DFT results

MgN4Ta2 (space group Cmcm, No. 63), Ni(i) center by the study of a defect (r2SCAN, against HSE06's band edges) => energy of formation of the defect with the Fermi energy at the gap centre, in the growth limit that favours it 1.35 eV, midgap interstitial formation energy E_form relative to the elemental phase 1.35 eV
Bi3O2S3 (space group I4/mmm, No. 139), Cl(i) center by the study of a defect (r2SCAN+rVV10, against HSE06's band edges) => energy of formation of the defect with the Fermi energy at the gap centre, in the growth limit that favours it 2.10 eV, midgap interstitial formation energy E_form relative to the elemental phase 0.18 eV
InSe (space group R-3m), interstitial H by the study of a defect (r2SCAN+rVV10, against HSE06's band edges) => energy of formation of the defect with the Fermi energy at the gap centre, in the growth limit that favours it 1.68 eV